First-principles data

formula, symmetry, theory, density of states at the Fermi level [per eV per atom]
Ca2CoGe2, C2/m, DFT-r2SCAN, 0.34
MgIrPtB, Amm2, DFT-r2SCAN, 0.21
Mg2Pd4BiSb, R-3m, DFT-r2SCAN, 0.32
YRuGe, Pnma, DFT-r2SCAN, 0.77
Rh5CuIn4, P4/mmm, DFT-r2SCAN, 0.39
CrRh2Zn, P4/mmm, DFT-r2SCAN, 0.58
Pd5AuP, P4/mmm, DFT-r2SCAN, 0.43
Co2Pt, Cm, DFT-r2SCAN, 0.79